DFT results

[r2SCAN + SOC] CaBi2O5 (space group Cmcm), electrons (remark: The undoped crystal's own electrons and holes change the coefficient by 10 μV/K or more up to 10²¹ per cm³ at 300 K, up to 10²¹ at 600 K and up to 10²¹ at 900 K, and the second set's often at heavier doping and lower temperature too. Those values hang on the overlap, and on giving electrons and holes the same relaxation time. r2SCAN can close a real gap. HSE06 gives these bands no gap): Seebeck coefficient at 300 K (doping 1e+18 per cm³) = -3 μV/K, Seebeck coefficient at 300 K (doping 1e+19 per cm³) = -3 μV/K, Seebeck coefficient at 300 K (doping 1e+21 per cm³) = -1 μV/K
[r2SCAN] Sr3Y2P4 (space group Pnnm): density = 3.62 g/cm³, energy above competing phases = 112 meV/atom, cohesive energy = 4.44 eV/atom
[r2SCAN+U] V2(PO4)3 (space group P21/c): mean electron effective mass = 15.00 electron masses
[r2SCAN] Ag3Au3In (space group P63/m): states at the Fermi level = 0.25 per eV per atom